{"compound": "In₂Li₃Pd₂Rh₃", "space_group": "R3̄m", "system": "(112̄0) slab", "method": "RPBE", "remark": "on (11−20), C next to Pd and Rh, O to Li and Pd", "barrier to splitting gaseous CO2 in RPBE [eV]": 0.57, "barrier to splitting adsorbed CO2 in RPBE [eV]": 1.21, "transition-state energy for splitting CO2 in RPBE [eV]": 0.57}